DFT results

Task: estimate the r2SCAN+rVV10 with HSE06 band edges result for the triclinic HfZrO₄ (001) [baddeleyite (001)]/cubic ZnS (110) interface, fit 2.
Answer: valence band step from ZnS to HfZrO₄ -1.65 eV and conduction band step from ZnS to HfZrO₄ 0.317 eV

Q: What does r2SCAN+rVV10 with HSE06 band edges give for the tetragonal AlInAs₂ (001) [zincblende (100)]/cubic PbS (100) interface?
A: The valence band step from PbS to AlInAs₂ is -0.100 eV.

Q: What does r2SCAN+rVV10 with HSE06 band edges give for the cubic InSb (100)/cubic MgSe₂ (100) interface?
A: The valence band step from MgSe₂ to InSb is 1.28 eV and the conduction band step from MgSe₂ to InSb is -1.29 eV.

Task: estimate the r2SCAN+rVV10 with HSE06 band edges result for R-3 Y6WO12(11-20) on F-43m AlP(110).
Answer: valence band step from AlP to Y₆WO₁₂ -0.197 eV and conduction band step from AlP to Y₆WO₁₂ 1.96 eV

Q: What does r2SCAN+rVV10 with HSE06 band edges give for F-43m ZnSe(110) on Fm-3m ThO2(110), fit 3?
A: The valence band step from ThO₂ to ZnSe is 1.38 eV and the conduction band step from ThO₂ to ZnSe is -2.31 eV.

Q: What does r2SCAN+rVV10 with dielectric-dependent hybrid r2SCAN band edges give for F-43m AlP(110) on P-4m2 InGaP2(112) [zincblende (110)] (remark: not checked against measurements)?
A: The valence band step from InGaP₂ to AlP is -0.89 eV and the conduction band step from InGaP₂ to AlP is -0.24 eV.

Q: What does r2SCAN+rVV10 with HSE06 band edges give for the tetragonal AgGaS₂ (101)/cubic GaSb (110) interface?
A: The valence band step from GaSb to AgGaS₂ is -1.38 eV and the conduction band step from GaSb to AgGaS₂ is 0.279 eV.

Q: What does r2SCAN+rVV10 with HSE06 band edges give for I-42d CuGaS2(110) on Fd-3m Si(110)?
A: The valence band step from Si to CuGaS₂ is -0.696 eV and the conduction band step from Si to CuGaS₂ is 0.372 eV.

Task: estimate the r2SCAN+rVV10 with HSE06 band edges result for the tetragonal ZnSiAs₂ (100)/orthorhombic ZnGeN₂ (010) interface.
Answer: valence band step from ZnGeN₂ to ZnSiAs₂ 2.00 eV and conduction band step from ZnGeN₂ to ZnSiAs₂ 0.43 eV

Task: estimate the r2SCAN+rVV10 with HSE06 band edges result for the hexagonal Ca₅P₃O₁₂F (0001)/rhombohedral Al₂O₃ (0001) interface.
Answer: valence band step from Al₂O₃ to Ca₅P₃O₁₂F -1.41 eV and conduction band step from Al₂O₃ to Ca₅P₃O₁₂F -2.06 eV

Q: What does r2SCAN+rVV10 with HSE06 band edges give for the tetragonal SrHCl (001)/hexagonal MoSe₂ (0001) interface?
A: The valence band step from MoSe₂ to SrHCl is -1.55 eV and the conduction band step from MoSe₂ to SrHCl is 2.09 eV.

Task: estimate the r2SCAN+rVV10 with HSE06 band edges result for the orthorhombic RuSb₂ (010)/trigonal BaMg₂As₂ (10-11) interface.
Answer: valence band step from BaMg₂As₂ to RuSb₂ 0.25 eV and conduction band step from BaMg₂As₂ to RuSb₂ -0.81 eV